When orthorhombic RuCoPtAg (Pmmm) is calculated with LDA (VWN) (remark: another spin order may be lower), the magnetic moment per formula unit is 2.78 μB.

We ran PBE on scheelite-type CaZnF₄ and found that its total spin moment is 0.00 μB per formula unit.